Cu$_{2}$HgGe$_{0.6}$Sn$_{0.4}$S$_{4}$ [I-42m], random solid solution by DFT (r2SCAN) => average germanium–sulfur nearest-neighbour (NN) separation 2.26 Å, average tin–sulfur nearest-neighbour (NN) separation 2.43 Å
Ca6Al2O [C2/m], (111) surface by the study of adsorption in HSE06+D4 (starting from r2SCAN's structures) => fluorine adsorption energy E$_{ads}$ at the HSE06-D4 level -2.999 eV
Ta-Nb-Rh compound Ta$_{3}$Nb$_{3}$Rh$_{2}$ [Pmm2] by DFT (r2SCAN) => elastic modulus c$_{11}$ 438 GPa, elastic modulus c$_{12}$ 118 GPa, elastic modulus c$_{13}$ 123 GPa, elastic modulus c$_{22}$ 445 GPa, elastic modulus c$_{23}$ 113 GPa, elastic modulus c$_{33}$ 440 GPa
CuMgInTe$_{3}$ (copper magnesium indium telluride) [C222$_{1}$], temperature: 600, bands: hse06, carriers: holes, doping: 19 by strained cells' levels (r2SCAN, without spin-orbit coupling) => hole deformation potential 1.1 eV
Sr4SbAsO [I4mm] by r2SCAN+rVV10 => c$_{v}$ at 298 K 0.294 J/(g K)
Hf-Ti-Ru compound HfTi$_{2}$Ru [Immm] by DFT (r2SCAN) => L* (CIELAB colour) 80, a* -1, b* (CIELAB color) 1, CIELAB chroma C* 1
MoCoAs (molybdenum cobalt arsenide) [Pnma] by DFT (r2SCAN) => local magnetic moment on Mo -0.46 μ_B, local magnetic moment on Co 0.72 μ_B
LiCrMo$_{2}$O$_{8}$ (lithium chromium molybdenum oxide) [P-1] by r2SCAN+U => rms vibrational amplitude of lithium along a single axis at T = 0 K 0.096 Å, rms vibrational amplitude of chromium along a single axis at T = 0 K 0.037 Å, rms vibrational amplitude of molybdenum along a single axis at T = 0 K 0.036 Å, rms vibrational amplitude of oxygen along a single axis at T = 0 K 0.063 Å
Na$_{2}$ZnSn$_{2}$S$_{6}$ (sodium zinc tin sulfide) [Fdd2], geometry optimized at the r²SCAN+rVV10 level by r2SCAN0 => calculated E$_{gap}$ 3.77 eV; vs measured: band gap 2.71 eV (orthorhombic)
Sc-Zr-Au-Al compound ScZr$_{2}$Au$_{3}$Al$_{3}$ [Amm2], in the unit cell of ScZr$_{2}$Cu$_{3}$Al$_{3}$ by HISS+SOC => calculated E$_{gap}$ 0.00 eV
hydroboracite (CaMgB$_{6}$O$_{8}$(OH)$_{6}$·3H$_{2}$O) by DFT (r2SCAN) => E$_{f}$ -1.96 eV per atom
GaAl2BP4 [P3m1], +1.5% biaxial strain in the (0001) plane, other dimensions held by DFT (r2SCAN) => total energy per atom referenced to zero strain 5.698 meV atom⁻¹, mean biaxial stress (tension positive) 3.274 GPa
Tl$_{2}$NpI$_{2}$Br$_{4}$ [C2/m] by r2SCAN+U => abs(m$_{spin}$) on Np (SOC) 2.87 μ_B, net spin magnetic moment including spin–orbit interaction 2.89 μB per formula unit
CuMnOSe [P4/nmm] by DFT (r2SCAN) => distance to the convex hull 424 meV atom⁻¹, cohesive energy per atom 3.81 eV per atom, density ρ 5.14 g/cm3
Pr-Ni-Cd compound PrNi$_{4}$Cd [F-43m] by DFT (r2SCAN) => rigidity modulus 55 GPa, Young's modulus 144 GPa
Na$_{2}$AgAuTe$_{2}$ (sodium silver gold telluride) [P-6m2] by hybrid DFT (HSE06) => lowest ω$_{opt}$(Γ) (< 0 if imaginary) 10.41 cm^-1
(1 0 1) SrIrPdGaSn surface [P4/nmm], outermost layer 2 Sr, subsurface PdGa and, on the other side, outermost layer PdGa, subsurface Ir by DFT (r2SCAN) => mean surface excess energy per unit area 1.06 J/m^2, mean tensile surface stress τ (in-plane average) 0.9 N/m
indium(I) tetrafluoroborate (InBF$_{4}$) [Pnma], p-type conduction by r2SCAN with spin–orbit coupling (remark: The holes are so heavy that they may hop rather than move in bands, which the calculation assumes) => thermopower at room temperature for a doping level of 1e+18 cm⁻³ 814 μV K⁻¹, thermopower at room temperature for a doping level of 1e+19 cm⁻³ 616 μV K⁻¹, thermopower at room temperature for a doping level of 1e+20 cm⁻³ 418 μV K⁻¹, thermopower at room temperature for a doping level of 1e+21 cm⁻³ 223 μV K⁻¹
NdCrO$_{4}$Cl [C2/m] by DFT (r2SCAN) => electron effective mass along a direction 19° from [001] 2.0 m_e, m$_{e}$* (19° from a*) 2.9 m_e, m$_{e}$* along b 3.9 m_e
Sc-Pt-Zn compound ScPt$_{2}$Zn$_{3}$ [P6/mmm] by hybrid DFT (HSE06) => lowest ω$_{opt}$(Γ) (< 0 if imaginary) 40.21 cm^-1
La2YS3 [I4/mmm] by DFT (r2SCAN) => reflectivity for light of wavelength 450 nm 19 %, reflectivity for light of wavelength 550 nm 40 %, reflectivity for light of wavelength 633 nm 69 %, reflectivity for light of wavelength 650 nm 72 %
tristrontium silicate (Sr$_{3}$SiO$_{5}$) [I4/mcm] by DFT (r2SCAN) => E$_{f}$ -3.21 eV per atom
Rb$_{6}$InP$_{3}$ (rubidium indium phosphide) [P1] by r2SCAN+rVV10 => per-atom electron population of the occupied Rb(4p) states 6.0, band center ε_4p − E$_{VBM}$ of occupied Rb states -11.93 eV, per-atom electron population of the occupied In(5s) states 1.1, band center ε_5s − E$_{VBM}$ of occupied In states -5.33 eV, per-atom electron population of the occupied In(5p) states 1.9, per-atom electron population of the occupied P(3p) states 4.5
Zn$_{4}$SeS$_{3}$ [P-43m] by DFT (r2SCAN) => cell volume per atom 20.3 Å^3/atom